Compound	Symmetry	Case	Method	Remark	Result
MgCrMn₂B₄	Pmmm, orthorhombic	-	SevenNet-0 (machine-learned potential)	-	G_Hill 94.18 GPa; Young's modulus (Voigt–Reuss–Hill average) 249.0 GPa; Poisson's ratio (Voigt–Reuss–Hill average) 0.322; longitudinal wave velocity of the polycrystalline aggregate 8.155 km s⁻¹; transverse elastic wave velocity in the polycrystal 4.179 km s⁻¹; Debye temperature derived from elastic moduli 674.3 K
AgSn3	Pmmm	-	r2SCAN	-	formation energy 0.15 eV/atom
Sr₂Mg₃Zn₆	Cmmm, orthorhombic	-	r2SCAN	-	absorption cross section per unit volume of a small sphere in water from 400 to 700 nm 23 μm²/μm³; absorption cross section per unit volume of a small sphere in water from 700 to 1350 nm 3.9 μm²/μm³
melt-quenched amorphous Se₀.₅₅As₀.₄₅	-	-	r2SCAN+rVV10	a learned potential made the glass	ρ 4.424 g/cm3; Young's modulus of elasticity 15.233 GPa; mean coordination number ⟨r⟩ 2.450; bond length (mean) 2.438 Å; energy of formation ΔEf -0.024 eV/atom
Ru₃Al₂B₂(010) slab	Cmmm, orthorhombic	top layer B, then Ru	r2SCAN	-	surface energy 2.08 J m-2
WRu₃(101̄0) slab	P6̄m2, hexagonal	top layer WRu, then 2 Ru	r2SCAN	-	work function φ 4.63 eV
C₇H₂N₄O₄	P2₁/c, monoclinic	-	r2SCAN+rVV10 shifted to the HSE06 gap	-	refractive index in the long-wavelength limit 2.03; ε∞ 4.12; refractive index at 589 nm 2.41; optical birefringence (λ → ∞) 0.842; birefringence value (Δn) at λ = 589 nm 1.340; absorption threshold for vertical transitions at α = 1 μm⁻¹ 2.25 eV
Sb₂Se₃	P2₁/m, monoclinic	-	r2SCAN+rVV10	-	effective hole mass for density of states calculations 0.41 mₑ; effective valence band density of states (300 K) 6.5e+18 cm^-3; energy offset between the first and second valence bands 0.33 eV
Sc4Co3Ga16	P4/mmm	-	r2SCAN	-	absorption cross section per unit volume of a small sphere in water from 400 to 700 nm 10 μm²/μm³; absorption cross section per unit volume of a small sphere in water from 700 to 1350 nm 3.5 μm²/μm³
amorphous Mg43Si31Al26 oxide	-	-	r2SCAN	a learned potential made the glass	per-atom formation energy -2.975 eV/atom
CdHg3O4	Pm	-	HSE06+D3(BJ)	-	atomic volume 15.2 Å³ per atom
TaC	Fm-3m	F migration by the interstitial mechanism, rock-salt	r2SCAN	-	3D migration barrier 1.25 eV